Simulation summary

[hybrid DFT (HSE06)] As2SeS2 (space group P21/c), N on S's site, site 4e at 0.37 0.63 0.38: transition level above valence band (+2/+1) = 0.07 eV, transition level below conduction band (+2/+1) = 1.73 eV, transition level above valence band (+1/0) = 0.07 eV, transition level below conduction band (+1/0) = 1.72 eV, transition level above valence band (0/-1) = 0.60 eV, transition level below conduction band (0/-1) = 1.19 eV
[hybrid DFT (HSE06)] BaTe4O9 (space group C2/c), Sb on Te's site, site 8f at 0.2 0.02 0.45: transition level above valence band (+1/-1) = 1.56 eV, transition level below conduction band (+1/-1) = 2.74 eV
[DD-RSH-CAM] bismuth tantalum oxide (Bi₄Ta₂O₁₁) (space group #2), native Ta interstitial (Taᵢ): transition level above valence band (+5/+3) = 3.06 eV, transition level below conduction band (+5/+3) = 1.61 eV, transition level above valence band (+3/+1) = 3.64 eV, transition level below conduction band (+3/+1) = 1.03 eV
[DD-RSH-CAM] barium bismuth indium sulfide (Ba₂BiInS₅) (space group #36), substitutional N on the S site (NS), position 4a, x/a = 0, y/b = 0.04, z/c = 0.63: transition level above valence band (+1/0) = 0.49 eV, transition level below conduction band (+1/0) = 2.11 eV, transition level above valence band (0/-1) = 0.76 eV, transition level below conduction band (0/-1) = 1.84 eV